DFT results

ZrPtSn (F-43m) was studied in SevenNet-l3i5+D3(BJ) (machine-learned potential), where its conventional cell volume (Z = 4) equals 256.7 Å³ and its volume per atom equals 21.39 Å³.
Within DFT (r2SCAN), LiH2AsO4 (Pna21) is found to have a conventional cell volume (32 atoms) of 360.6 Å³.
Within DFT (PBEsol), LaIrBiO6 (P312) is found to have a unit-cell volume (Z = 1) of 131.2 Å³.
Within PET-MAD-S 1.6 (machine-learned potential), Y2In3N5 (Immm) is found to have a cell volume V (Z = 2) of 268.9 Å³.
Within HSE06+D3, La2S2BrI (Pmm2) is found to have a cell volume V (6 atoms) of 220.8 Å³.
beta-InSe was studied in DFT-LDA, where its unit cell volume equals 222.3 Å³ and its number of atoms in the cell equals 8.
Within HSE03, L12 CrPd3 (remark: doubtful) is found to have a cell volume of 59.94 Å³ and a number of atoms in the cell of 4.
LaNbSi3 (P63/mmc) was studied in PET-OMAD-S (machine-learned potential), where its cell volume V equals 188.5 Å³ and its number of formula units Z equals 2.